Simulation summary

## La7Rh5 (C2/m)
a learned potential, harmonic, on a structure that the potential relaxed and DFT didn't results
MLIP ratio of the top to the bottom of the first phonon gap (1 if gapless): 1
zero-point vibrational energy (ZPVE) from a machine-learning interatomic potential: 16.8 meV/atom
vibrational entropy at 298 K by a learned potential: 574 J/(mol K)

## SnAl3Nb12 (Pmmm, No. 47)
r2SCAN results
E_above_hull: 28 meV/atom
atomization energy per atom: 5.93 eV atom⁻¹
total density of states (TDOS) at EF: 1.32 per eV per atom
unenhanced Sommerfeld coefficient γ: 49.8 mJ/(mol K²)
calculated density: 7.69 g/cm3
formation energy with SOC: -0.226 eV atom⁻¹

## VO (Pmmn, No. 59)
r2SCAN+U results
CV,m at 50 K: 2.4 J/(mol K)
CV,m at 100 K: 12.4 J/(mol K)
CV,m at 200 K: 30.4 J/(mol K)
CV,m at 298 K: 39.2 J/(mol K)
CV,m at 600 K: 46.8 J/(mol K)
CV,m at 1000 K: 48.8 J/(mol K)
experiment: VO (NaCl type, Fm-3m): heat capacity 45.501 J/(mol K) (298.15 K)

## Ga11Sr4Ge12 (Pm-3n, No. 223), element: Sr
a learned potential, harmonic, at constant volume, without any electrons' part, on a structure that the potential relaxed and DFT didn't results
harmonic phonon heat capacity at 298 K calculated with a machine-learned potential: 643 J/(mol K)

## AuPd9Te2 (P4/mmm, No. 123)
r2SCAN results
E_above_hull: 45 meV/atom
atomization energy per atom: 3.91 eV atom⁻¹
total density of states (TDOS) at EF: 0.59 per eV per atom
unenhanced Sommerfeld coefficient γ: 16.7 mJ/(mol K²)
calculated density: 11.98 g/cm3
formation energy with SOC: -0.164 eV atom⁻¹

## CuAl with Pd on 4 of 10 Cu sites
r2SCAN results
excess volume relative to the pure elements: -0.290 %
formation enthalpy ΔHf: -0.495 eV/atom
ΔE vs. competing phases: 0.027 eV/atom

## Ga4RhRu2La (R-3m, No. 166)
r2SCAN results
E_above_hull: 88 meV/atom
atomization energy per atom: 4.69 eV atom⁻¹
total density of states (TDOS) at EF: 0.69 per eV per atom
unenhanced Sommerfeld coefficient γ: 13.12 mJ/(mol K²)
calculated density: 8.67 g/cm3

## PtRu4Hf (F-43m, No. 216)
PBEsol+DMFT results
γ: 28.050 mJ/(mol K²)

## NiTaSi (P21/m, No. 11)
r2SCAN results
E_above_hull: 48 meV/atom
atomization energy per atom: 6.43 eV atom⁻¹
total density of states (TDOS) at EF: 0.56 per eV per atom
unenhanced Sommerfeld coefficient γ: 3.93 mJ/(mol K²)
calculated density: 11.15 g/cm3
formation energy with SOC: -0.666 eV atom⁻¹

## ZrNb2B4 (Immm)
r2SCAN results
E_above_hull: 24 meV/atom
atomization energy per atom: 7.11 eV atom⁻¹
total density of states (TDOS) at EF: 0.15 per eV per atom
unenhanced Sommerfeld coefficient γ: 2.38 mJ/(mol K²)
calculated density: 6.96 g/cm3

## Sn4Al2Ca3 (C2/m, No. 12)
r2SCAN results
E_above_hull: 40 meV/atom
atomization energy per atom: 3.42 eV atom⁻¹
total density of states (TDOS) at EF: 0.13 per eV per atom
unenhanced Sommerfeld coefficient γ: 2.88 mJ/(mol K²)
calculated density: 4.43 g/cm3
formation energy with SOC: -0.479 eV atom⁻¹

## Bi5YLa4 (I4/m, No. 87)
r2SCAN+rVV10 results
E_above_hull: 11 meV/atom
atomization energy per atom: 4.66 eV atom⁻¹
total density of states (TDOS) at EF: 0.09 per eV per atom
unenhanced Sommerfeld coefficient γ: 2.1 mJ/(mol K²)
calculated density: 7.94 g/cm3
formation energy with SOC: -1.251 eV atom⁻¹

## Ir2La3Ge7 (Cmmm, No. 65)
r2SCAN results
E_above_hull: 70 meV/atom
atomization energy per atom: 5.18 eV atom⁻¹
total density of states (TDOS) at EF: 0.51 per eV per atom
unenhanced Sommerfeld coefficient γ: 14.4 mJ/(mol K²)
calculated density: 8.56 g/cm3
formation energy with SOC: -0.746 eV atom⁻¹

## ordered CaNi2Sb1.5As0.5 (P-4m2, No. 115)
r2SCAN results
E_above_hull: 35 meV/atom
atomization energy per atom: 3.90 eV atom⁻¹
total density of states (TDOS) at EF: 0.52 per eV per atom
unenhanced Sommerfeld coefficient γ: 6.10 mJ/(mol K²)
calculated density: 6.64 g/cm3
formation energy with SOC: -0.567 eV atom⁻¹

## a-TiTaOx (Ti:Ta = 91:9)
r2SCAN+rVV10 results
remark: a learned potential made the glass
vibrational entropy at 300 K: 2.08 k_B per atom
ZPE: 74.4 meV/atom

## IrCrO4 (Cmmm, No. 65)
r2SCAN+U results
E_above_hull: 0.0 meV/atom
total density of states (TDOS) at EF: 0.36 per eV per atom
unenhanced Sommerfeld coefficient γ: 5.10 mJ/(mol K²)
calculated density: 8.35 g/cm3
formation energy with SOC: -1.611 eV atom⁻¹